DFT results

Sr₃SiSe (P3m1) by DFT-PBE => volume of the conventional unit cell (5 atoms) 177.2 Å³
MnC₄H₂N₈·6H₂O (P-1) by r2SCAN+rVV10 => volume of the conventional unit cell (33 atoms) 308.2 Å³
Cu₂Na₂SeTe (P-6m2) by PET-MAD-S 1.6 (machine-learned potential) => volume of the conventional unit cell 131.1 Å³, number of formula units Z 1, volume per atom 21.85 Å³
Al₂CaTe₄ (Cccm) by DFT-PBEsol => volume of the conventional unit cell (28 atoms) 852.0 Å³
NbK₃S₄ (R3m) by DFT-r2SCAN => volume of the conventional unit cell (hexagonal axes, 24 atoms) 703.0 Å³
C₁₂H₁₂I₂N₂Zn (C2/c) by r2SCAN+rVV10 => volume of the conventional unit cell 1398 Å³, number of atoms in the cell 116
Hg₂Ge₂PAs₃ (Pc) by SevenNet-l3i5 (machine-learned potential) => volume of the conventional unit cell 412.3 Å³, number of formula units Z 2, volume per atom 25.77 Å³
AgAu (Pm-3m) by EAM (force field) => volume of the conventional unit cell 34.32 Å³, number of formula units Z 1
ScMg₂KS₄ (P-3m1) by DFT-r2SCAN => volume of the conventional unit cell 183.3 Å³, number of formula units Z 1, volume per atom 22.91 Å³
GaAlPd₂Mg₆ (Pmm2) by SevenNet-0 (machine-learned potential) (remark: doubtful: it relaxed to a cell whose proportions differ from the given one's by over 8%) => volume of the conventional unit cell 194.9 Å³, number of formula units Z 1
YSbOSe2 (C2/m) by DFT-r2SCAN => volume of the conventional unit cell 460.0 Å³, number of formula units Z 4
CMo₂ (P-3m1) by BEEF-vdW => volume of the conventional unit cell (3 atoms) 37.89 Å³
hcp cadmium metal by DFT-PBE => volume of the conventional unit cell (2 atoms) 46.31 Å³
AlCaBr₆ (Fm-3m) by DFT-r2SCAN => volume of the conventional unit cell 1216 Å³, number of formula units Z 4, volume per atom 38.01 Å³
BiCuSr (P4/nmm) by MS-B86bl => volume of the conventional unit cell 165.7 Å³, number of formula units Z 2
LuSe₂ (P4/nmm) by DFT-PBEsol => volume of the conventional unit cell (6 atoms) 127.2 Å³